zinc selenogallate [P-42m] was studied in r²SCAN, where its Zn-projected ⟨ω_ph⟩ equals 146 cm-1, its Ga-projected ⟨ω_ph⟩ equals 175 cm-1 and its Se-projected ⟨ω_ph⟩ equals 154 cm-1.
CrYOTe2 [C2/m] was studied in r²SCAN, where its Y-projected ⟨ω_ph⟩ equals 143 cm-1, its Cr-projected ⟨ω_ph⟩ equals 199 cm-1, its O-projected ⟨ω_ph⟩ equals 386 cm-1 and its Te-projected ⟨ω_ph⟩ equals 105 cm-1.
Within r2SCAN+rVV10, Dy2RbCl7 [Pnma] is found to have a Rb-projected ⟨ω_ph⟩ of 60 cm-1, a Dy-projected ⟨ω_ph⟩ of 112 cm-1 and a Cl-projected ⟨ω_ph⟩ of 174 cm-1.
Within r²SCAN, YNb3S6 [P63/mcm] is found to have an Y-projected ⟨ω_ph⟩ of 143 cm-1, a Nb-projected ⟨ω_ph⟩ of 224 cm-1 and a S-projected ⟨ω_ph⟩ of 297 cm-1.